First-principles data

crystal; space group; functional; result
tetragonal Hf6TiIn; P4/mmm, No. 123; DFT (r2SCAN); "5d-projected electron count per Hf site in the occupied bands 3.1; band center ε_5d − EF of occupied Hf states -1.55 eV; 3d-projected electron count per Ti site in the occupied bands 2.7; band center ε_3d − EF of occupied Ti states -1.24 eV; 5s-projected electron count per In site in the occupied bands 1.1; band center ε_5s − EF of occupied In states -6.45 eV"
monoclinic La2ScGa2; C2/m, No. 12; DFT (r2SCAN); "5d-projected electron count per La site in the occupied bands 2.1; band center ε_5d − EF of occupied La states -1.22 eV; 4f-projected electron count per La site in the occupied bands 0.1; band center ε_4f − EF of occupied La states -0.78 eV; 3d-projected electron count per Sc site in the occupied bands 1.6; band center ε_3d − EF of occupied Sc states -1.02 eV"
Au2O(TeO3)2; Pba2; r²SCAN+rVV10; "2p-projected electron count per O site in the occupied bands 4.9; occupied O 2p band centre relative to the VBM -3.34 eV"
Rh6CuGa5; Cmmm; DFT (r2SCAN); "4d-projected electron count per Rh site in the occupied bands 8.4; band center ε_4d − EF of occupied Rh states -2.79 eV; 3d-projected electron count per Cu site in the occupied bands 9.7; band center ε_3d − EF of occupied Cu states -2.41 eV; 4s-projected electron count per Ga site in the occupied bands 1.0; band center ε_4s − EF of occupied Ga states -7.85 eV"
cubic Ba3SrAu4; Im-3m, No. 229; DFT (r2SCAN); "5p-projected electron count per Ba site in the occupied bands 6.0; band center ε_5p − EF of occupied Ba states -14.28 eV; 5d-projected electron count per Au site in the occupied bands 9.9; band center ε_5d − EF of occupied Au states -4.58 eV"
monoclinic RbKCl6; P2/m, No. 10; r²SCAN+rVV10; "4p-projected electron count per Rb site in the occupied bands 6.0; occupied Rb 4p band centre relative to the VBM -8.73 eV; 3p-projected electron count per K site in the occupied bands 6.0; occupied K 3p band centre relative to the VBM -11.75 eV; 3p-projected electron count per Cl site in the occupied bands 5.3; occupied Cl 3p band centre relative to the VBM -1.68 eV"
monoclinic La3Pt3Ga; C2/m, No. 12; DFT (r2SCAN); "5d-projected electron count per La site in the occupied bands 2.1; band center ε_5d − EF of occupied La states -2.63 eV; 4f-projected electron count per La site in the occupied bands 0.2; band center ε_4f − EF of occupied La states -2.33 eV; 5d-projected electron count per Pt site in the occupied bands 8.9; band center ε_5d − EF of occupied Pt states -3.45 eV"
hexagonal Zr6NiZn2; P-62m, No. 189; DFT (r2SCAN); "4d-projected electron count per Zr site in the occupied bands 3.2; band center ε_4d − EF of occupied Zr states -1.46 eV; 3d-projected electron count per Ni site in the occupied bands 8.7; band center ε_3d − EF of occupied Ni states -2.71 eV; 3d-projected electron count per Zn site in the occupied bands 9.9; band center ε_3d − EF of occupied Zn states -6.96 eV"